ordered Hg₀.₇₅Mg₀.₂₅S₀.₅Se₀.₅ (Cmm2, No. 35) was studied in DFT-PBEsol, where its median of the optical transition energies equals 2.990 eV.

Within DFT-PBEsol, Al₆NP₄As (P3m1, No. 156) (at p = 8 GPa) is found to have a median of the optical transition energies of 4.916 eV.

Within OFR2, AgAlSnSe4 (Imma) is found to have a median of the optical transition energies of 3.721 eV.

Sr2Ti3O8 (C2/m) was studied in DFT-PBEsol, where its median of the optical transition energies equals 6.720 eV and its hole conductivity effective mass (directional harmonic mean) equals 2.105 m_e.

NaCdF3 (Pm-3m) was studied in MS-B86bl, where its median of the optical transition energies equals 11.13 eV.

Within HSE06+BSE, LiSeAsS (Cm, No. 8) (-0.5% isotropic strain within the (100) plane) is found to have a median of the optical transition energies of 1.649 eV.

Within DFT-r2SCAN, Ag2O (Imma) is found to have a median of the optical transition energies of 3.411 eV.

HfSn₃O₈ (P422, No. 89) was studied in MS-B86bl, where its median of the optical transition energies equals 8.155 eV.

Within DFT-r2SCAN, Ag₃PO₄ (P-43n, No. 218) (+1.6% [001] uniaxial strain) is found to have a median of the optical transition energies of 8.257 eV, an E_strained − E_unstrained of 0.550 meV atom⁻¹ and a uniaxial normal stress (compression negative) of 0.901 GPa.

Within TASK, BiF₃ (Cmcm, No. 63) is found to have a median of the optical transition energies of 9.912 eV.

Within r²SCAN+D3(BJ), SiO₂ (P-3m1, No. 164) is found to have a median of the optical transition energies of 15.33 eV.

Within HSE06+D3, H₄GeNBr₃ (R3, No. 146) (lattice fixed to that of H₄GeNCl₃) is found to have a median of the optical transition energies of 6.929 eV.

TlAlPo₂ (I4/mcm, No. 140) (+1.5% isotropic strain within the (001) plane) was studied in DFT-r2SCAN, where its median of the optical transition energies equals 3.339 eV, its E_strained − E_unstrained equals 1.876 meV atom⁻¹ and its average of the two in-plane principal stresses (tension taken as positive) equals 0.621 GPa.

Within DFT-r2SCAN, ordered CsAlSe₁.₅S₀.₅ (Pm, No. 6) is found to have a median of the optical transition energies of 7.128 eV.

Within DFT-r2SCAN, Pb₃CdSe₄ (I4/mmm, No. 139) is found to have a median of the optical transition energies of 2.937 eV.

LaBiAl2O6 (P-3m1) was studied in DFT-PBEsol, where its median of the optical transition energies equals 7.492 eV.

Within DFT (LDA), LiCu₃ZrTe₄ (P-43m, No. 215) is found to have a median of the optical transition energies of 3.663 eV.

Within DFT (LDA), MgC₂ (P4₂/mnm, No. 136) (-0.8% isotropic strain within the (001) plane) is found to have a median of the optical transition energies of 6.338 eV, an E_strained − E_unstrained of 1.351 meV atom⁻¹ and an average of the two in-plane principal stresses (tension taken as positive) of -2.158 GPa.

β-RbCuC₂ was studied in DFT-HSE06, where its median of the optical transition energies equals 6.006 eV.

PbSnO₃ (P4/mbm, No. 127) was studied in HSE06+BSE, where its median of the optical transition energies equals 6.000 eV.

Within DFT-HSE06, NaCuCd₄In₂S₈ (Amm2, No. 38) is found to have a median of the optical transition energies of 6.588 eV.